{"formula": "KCuPaTe3", "sg": "Cmcm", "xc": "r²SCAN+rVV10", "energy above hull (E_hull) [meV/atom]": 0.0, "cohesive energy per atom [eV atom⁻¹]": 4.21, "ρ_calc [g/cm³]": 6.22, "formation energy with SOC [eV atom⁻¹]": -0.961}
{"formula": "VO2F", "sg": "Cc", "xc": "r2SCAN meta-GGA", "energy above hull (E_hull) [meV/atom]": 4, "cohesive energy per atom [eV atom⁻¹]": 5.45, "ρ_calc [g/cm³]": 3.47}
{"formula": "Na2CuSiS4", "sg": "I-4", "xc": "r2SCAN meta-GGA", "energy above hull (E_hull) [meV/atom]": 42, "cohesive energy per atom [eV atom⁻¹]": 3.74, "ρ_calc [g/cm³]": 2.69}
{"formula": "K2Cu(SO4)Cl2", "sg": "Pnma", "xc": "r2SCAN meta-GGA", "energy above hull (E_hull) [meV/atom]": 0.0, "cohesive energy per atom [eV atom⁻¹]": 3.93, "ρ_calc [g/cm³]": 2.66, "measured": "density 2.67 g/cm³ (chlorothionite, single crystal)"}